First-principles data

Compound  Symmetry  Theory  Remark  Result
cubic Ag1 Hg1 Li1 Mg1  No. 216  DFT (r2SCAN)  -  magnetic moment per formula unit 0.00 μB
triclinic C3 Cu2 S3  No. 2  DFT (r2SCAN)  -  total magnetic moment 0.00 μB per formula unit
SrNd2Al2O7  I4/mmm  hybrid DFT (HSE06)  4f moments left out  total magnetic moment 0.00 μB per formula unit
monoclinic I2 Lu1 O2 Sc1  No. 12  r2SCAN+rVV10  -  total magnetic moment 0.00 μB/formula unit
InHf3S6  P-31m  DFT (r2SCAN)  -  total magnetic moment 0.00 μB per formula unit
cubic Np1 Pa3  No. 221  DFT-PBE  -  total magnetic moment 0.00 μB per formula unit
rhombohedral B1 Ba5 Fe11 O23  No. 146  DFT (r2SCAN)  -  net moment per formula unit 5.00 μB
rhombohedral Mn1 Ni37 O38  No. 148  r2SCAN+U  -  magnetic moment 3.00 μB per formula unit
trigonal I2 Li4 Te1  No. 164  r2SCAN+rVV10  -  net moment 0.00 μB/formula unit
monoclinic Be1 Li1 N1  No. 14  DFT (r2SCAN)  -  total spin moment per formula unit 0.00 μB
rhombohedral Co1 Ni2 Pd1  No. 160  DFT (r2SCAN)  -  net moment per formula unit 3.70 μB
monoclinic B13 Li3 N14  No. 4  r2SCANh  -  total spin moment 0.00 μB per formula unit